First-principles data

CaPdAsO<sub>6</sub> (P312) / r²SCAN / energy above hull: 93 meV/atom / cohesive energy: 4.35 eV/atom / states at Fermi level: 0.50 per eV per atom / unenhanced Sommerfeld coefficient: 10.62 mJ/(mol K²) / density: 4.83 g/cm³
MoMnRh<sub>6</sub> (P4/mmm) / r²SCAN / energy above hull: 0.0 meV/atom / cohesive energy: 5.45 eV/atom / states at Fermi level: 0.66 per eV per atom / unenhanced Sommerfeld coefficient: 12.56 mJ/(mol K²) / density: 11.48 g/cm³
Ni<sub>2</sub>GaO<sub>4</sub> (Fd-3m) / r²SCAN / energy above hull: 15 meV/atom / cohesive energy: 4.84 eV/atom / states at Fermi level: 0.45 per eV per atom / unenhanced Sommerfeld coefficient: 7.49 mJ/(mol K²) / density: 6.07 g/cm³
ScPt<sub>2</sub>Zn (P4/mmm) / r²SCAN / energy above hull: 14 meV/atom / cohesive energy: 5.25 eV/atom / states at Fermi level: 0.25 per eV per atom / unenhanced Sommerfeld coefficient: 2.40 mJ/(mol K²) / density: 13.08 g/cm³ / formation energy with spin-orbit coupling: -1.003 eV/atom
FeNiP (P4/nmm) / r²SCAN / energy above hull: 31 meV/atom / cohesive energy: 4.64 eV/atom / states at Fermi level: 0.29 per eV per atom / unenhanced Sommerfeld coefficient: 2.04 mJ/(mol K²) / density: 7.08 g/cm³
SrRhSn<sub>4</sub> (Cmcm) / r²SCAN / energy above hull: 35 meV/atom / cohesive energy: 3.85 eV/atom / states at Fermi level: 0.41 per eV per atom / unenhanced Sommerfeld coefficient: 5.82 mJ/(mol K²) / density: 7.37 g/cm³ / formation energy with spin-orbit coupling: -0.468 eV/atom
Ba5RhI5 (C2/m) / r2SCAN+rVV10 / energy above hull: 19 meV/atom / cohesive energy: 3.69 eV/atom / states at Fermi level: 0.32 per eV per atom / unenhanced Sommerfeld coefficient: 8.4 mJ/(mol K²) / density: 4.77 g/cm³ / formation energy with spin-orbit coupling: -1.480 eV/atom
MoAlSb (I4mm) / r²SCAN / energy above hull: 87 meV/atom / cohesive energy: 4.07 eV/atom / states at Fermi level: 0.09 per eV per atom / unenhanced Sommerfeld coefficient: 0.66 mJ/(mol K²) / density: 7.95 g/cm³ / formation energy with spin-orbit coupling: -0.142 eV/atom
Mg<sub>4</sub>IrAu<sub>2</sub> (R-3m) / r²SCAN / energy above hull: 16 meV/atom / cohesive energy: 3.47 eV/atom / states at Fermi level: 0.38 per eV per atom / unenhanced Sommerfeld coefficient: 6.30 mJ/(mol K²) / density: 8.90 g/cm³ / formation energy with spin-orbit coupling: -0.503 eV/atom
CH<sub>3</sub>NH<sub>3</sub>InCl<sub>3</sub> (Pm) / r2SCAN+rVV10 / energy above hull: 70 meV/atom / cohesive energy: 3.43 eV/atom / states at Fermi level: 0.07 per eV per atom / unenhanced Sommerfeld coefficient: 2.2 mJ/(mol K²) / density: 2.60 g/cm³
Y<sub>3</sub>Cu<sub>4</sub>Au<sub>2</sub> (C2/m) / r²SCAN / energy above hull: 58 meV/atom / cohesive energy: 4.34 eV/atom / states at Fermi level: 0.54 per eV per atom / unenhanced Sommerfeld coefficient: 11.52 mJ/(mol K²) / density: 8.71 g/cm³ / formation energy with spin-orbit coupling: -0.498 eV/atom
Tl<sub>9</sub>AmSe<sub>6</sub> (I4/m) / r2SCAN+rVV10 / energy above hull: 11 meV/atom / cohesive energy: 3.14 eV/atom / states at Fermi level: 0.09 per eV per atom / unenhanced Sommerfeld coefficient: 3.5 mJ/(mol K²) / density: 9.27 g/cm³ / formation energy with spin-orbit coupling: -0.583 eV/atom
MgV<sub>3</sub>Ru<sub>4</sub> (P4/mmm) / r²SCAN / energy above hull: 4 meV/atom / cohesive energy: 5.46 eV/atom / states at Fermi level: 0.64 per eV per atom / unenhanced Sommerfeld coefficient: 12.08 mJ/(mol K²) / density: 8.77 g/cm³
SrRhAlSi<sub>2</sub> (I-4m2) / r²SCAN / energy above hull: 63 meV/atom / cohesive energy: 4.69 eV/atom / states at Fermi level: 0.27 per eV per atom / unenhanced Sommerfeld coefficient: 3.15 mJ/(mol K²) / density: 5.02 g/cm³
BaCrCoP2 (I-4m2) / r²SCAN / energy above hull: 0.0 meV/atom / cohesive energy: 4.26 eV/atom / states at Fermi level: 0.40 per eV per atom / unenhanced Sommerfeld coefficient: 4.75 mJ/(mol K²) / density: 5.34 g/cm³
CaYRh<sub>2</sub> (Fm-3m) / r²SCAN / energy above hull: 33 meV/atom / cohesive energy: 4.88 eV/atom / states at Fermi level: 0.35 per eV per atom / unenhanced Sommerfeld coefficient: 3.28 mJ/(mol K²) / density: 7.09 g/cm³